{"compound": "Cs2HgSn3Se8", "space_group": "P212121", "method": "vdW-DF-cx", "unit cell volume (Z = 4) [Å³]": 1827, "volume per atom [Å³]": 32.62}
{"compound": "TaMnIr₂", "space_group": "I4̄m2, #119", "method": "HSE06", "remark": "not the ground state", "unit cell volume [Å³]": 120.5, "number of atoms in the cell": 8, "volume per atom [Å³]": 15.06}
{"compound": "ordered Ga₀.₁₂₅Al₀.₈₇₅N", "space_group": "P3m1, #156", "method": "SCAN", "unit cell volume (16 atoms) [Å³]": 167.6}
{"compound": "TaNb₉", "space_group": "P4/mmm, #123", "method": "PBEsol", "unit cell volume [Å³]": 174.8, "number of formula units Z": 1, "volume per atom [Å³]": 17.48}
{"compound": "MnNi14Sb", "space_group": "P4/mmm", "method": "r2SCAN", "unit cell volume [Å³]": 179.7, "number of formula units Z": 1}
{"compound": "MgAg2HfSe4", "space_group": "I-4", "method": "HSE06", "cell volume [Å³]": 441.8, "number of formula units Z": 2}
{"compound": "K₃GaO₃", "space_group": "C2/m, #12", "method": "HSE06", "unit cell volume [Å³]": 504.8, "number of formula units Z": 4, "volume per atom [Å³]": 18.03}
{"compound": "AuZn2InSe4", "space_group": "I-42m", "method": "PBE", "cell volume V (Z = 2) [Å³]": 414.8, "volume per atom [Å³]": 25.92}
{"compound": "Bi₂CuTiS₅", "space_group": "Cmc2₁, #36", "method": "r2SCAN+rVV10", "cell volume V [Å³]": 735.1, "number of atoms in the cell": 36}
{"compound": "SrSb₂", "space_group": "P2₁/m, #11", "method": "r2SCAN+rVV10", "unit cell volume (Z = 2) [Å³]": 191.4}
{"compound": "DyIr₂Sb", "space_group": "P6₃/mmc, #194", "method": "PBE", "cell volume [Å³]": 157.5, "number of formula units Z": 2, "volume per atom [Å³]": 19.69}
{"compound": "elemental selenium (Se)", "space_group": "C222₁, #20", "method": "r2SCAN+D3(BJ)", "remark": "doubtful: it relaxed to a cell whose proportions differ from the given one's by over 8%", "volume of the conventional unit cell [Å³]": 235.1, "number of atoms in the cell": 8}
{"compound": "TiMo₃C₄", "space_group": "P3̄m1, #164", "method": "r2SCAN", "cell volume [Å³]": 81.44, "number of atoms in the cell": 8}
{"compound": "InGaSSe", "space_group": "R3m, #160", "method": "PET-OMat-S+D3(BJ) (machine-learned potential)", "unit cell volume (hexagonal axes) [Å³]": 303.7, "number of formula units Z": 3}
{"compound": "Pt2CoVSi4", "space_group": "Pm", "method": "PET-OMat-S (machine-learned potential)", "volume of the conventional unit cell (Z = 1) [Å³]": 113.5}
{"compound": "Au₂Zn₂F₇", "space_group": "C2/m, #12", "method": "PBEsol", "unit-cell volume [Å³]": 397.3, "number of atoms in the cell": 22}
{"compound": "CrMo₃C₂N₂", "space_group": "P6̄m2, #187", "method": "PBEsol", "unit cell volume [Å³]": 76.19, "number of formula units Z": 1, "volume per atom [Å³]": 9.524}
{"compound": "InBi₃", "space_group": "C222, #21", "method": "r2SCAN+rVV10", "cell volume V (Z = 2) [Å³]": 249.4, "volume per atom [Å³]": 31.18}
{"compound": "Al2PAs", "space_group": "P-4m2", "method": "PBEsol", "unit cell volume [Å³]": 86.81, "number of formula units Z": 1}
{"compound": "Ru₄PtCu₃Al₈", "space_group": "Amm2, #38", "method": "PBEsol", "cell volume V (32 atoms) [Å³]": 422.4}
{"compound": "Ti₂GaC", "space_group": "R3m, #160", "method": "PBEsol", "volume of the unit cell (hexagonal axes) [Å³]": 160.2, "number of atoms in the cell": 12}
{"compound": "Li₄Ti₃O₈", "space_group": "F222, #22", "method": "r2SCAN+U", "cell volume V [Å³]": 565.2, "number of formula units Z": 4}
{"compound": "TiGeSi₂O₈", "space_group": "Immm, #71", "method": "PBEsol", "conventional cell volume (24 atoms) [Å³]": 212.9}
{"compound": "BaSrHgGe", "space_group": "P4/nmm, #129", "method": "SevenNet-l3i5 (machine-learned potential)", "cell volume [Å³]": 266.8, "number of formula units Z": 2}